Calculated properties

## amorphous GeO2, interstitial Cl, mean over sites
HSE results
remark: this method failed its lab check; a learned potential made the glass
effective correlation energy U (charge 0): 0.06 eV

## La40O60 glass, substitutional titanium impurity at the lanthanum site, mean of the individual site values
HSE results
remark: this method failed its lab check; a learned potential made the glass
effective correlation energy U (charge 0): 0.64 eV

## Hf12.5Al25O62.5 glass, substitutional bismuth impurity at the aluminum site, mean of the individual site values
HSE results
remark: this method failed its lab check; a learned potential made the glass
effective correlation energy U (charge +1): -0.11 eV
effective correlation energy U (charge 0): 2.95 eV

## Hf16.67Si16.67O66.67 glass, substitutional indium impurity at the silicon site, mean of the individual site values
HSE results
remark: this method failed its lab check; a learned potential made the glass
effective correlation energy U (charge -2): -0.36 eV

## Al42.86O42.86N14.29 glass, substitutional gold impurity at the aluminum site, mean of the individual site values
HSE results
remark: this method failed its lab check in oxides; a learned potential made the glass; only 1 of 6 sites gave a value
effective correlation energy U (charge 0): 1.04 eV

## Zr18.18Al18.18O63.64 glass, substitutional tungsten impurity at the zirconium site, mean of the individual site values
HSE results
remark: this method failed its lab check; a learned potential made the glass
effective correlation energy U (charge +1): 0.77 eV
effective correlation energy U (charge 0): 0.73 eV

## Sc40O60 glass, substitutional titanium impurity at the scandium site, mean of the individual site values
HSE results
remark: this method failed its lab check; a learned potential made the glass
effective correlation energy U (charge 0): 1.13 eV